Simulation summary

r2SCAN+rVV10 run on Zn2Sn2Sb3As (C2), at 600 K finished: phonon thermal conductivity = 4.9 W/mK, lattice contribution to thermal conductivity in the isotopically pure limit = 5.0 W/mK, phonon thermal conductivity κph in grains of size 100 nm = 2.6 W/mK, phononic thermal diffusivity = 3.5 mm²/s, volumetric specific heat at constant volume = 1.39 MJ/(m³ K), mode-heat-capacity-weighted average anharmonic linewidth as a percentage of frequency = 2.8
an optimally tuned hybrid with spin-orbit coupling run on BaZnO2 (P3121, #152) finished: computed bandgap energy = 4.65 eV
r2SCAN+rVV10 run on C5H6Br2S5 (P-1, #2) finished: formation energy from the elements = 0.01 eV/atom
r2SCAN meta-GGA run on Nb2IrPd (P4/mmm, #123), 193Ir Mössbauer effect finished: Ir isomer shift relative to Ir metal = 1.21 mm/s